Calculated properties

When KRb3BeP2 [R3m] is calculated with r²SCAN+D3(BJ)-ATM, the average electron effective mass is 0.33 m_e. We ran HSE06 on orthorhombic perovskite NbKO₃ and found that its average electron effective mass is 0.53 m_e. When CuAuAl2Te4 [Pmn21] is calculated with r²SCAN+rVV10, the average electron effective mass is 0.16 m_e. We ran HSE06 on hexagonal WO3 [P6/mmm] (-1% biaxial strain in the (11-20) plane) and found that its average electron effective mass is 0.28 m_e. When unstrained WO3 (P21/c) is measured, the electron mass is 0.9 m_e (298 K, approximate value). When chalcopyrite AlCuSe₂ [I-42d] (+1% strain applied along the [001] axis) is calculated with PBEsol, the average electron effective mass is 0.11 m_e. We ran PBEsol on ScGd₅TeO₁₂ [P1] and found that its average electron effective mass is 1.18 m_e. We ran r²SCAN+rVV10 on CuCr(NH3)4O4 [C2/c] and found that its average electron effective mass is 19.00 m_e. When Li3MnAmN3 [R-3] is calculated with r2SCAN, the average electron effective mass is 1.70 m_e. When double perovskite NbScBa₂O₆ is calculated with MGGAC (remark: doubtful), the average electron effective mass is 0.67 m_e. When Cu₂PO₄ [P-1] is calculated with HSE06, the average electron effective mass is 5.70 m_e. When C₁₄H₁₄I₆Sn [Cc] is calculated with r²SCAN+rVV10, the average electron effective mass is 0.43 m_e. We ran r²SCAN+U on Na2Li2CoTeO6 [C2] and found that its average electron effective mass is 0.57 m_e.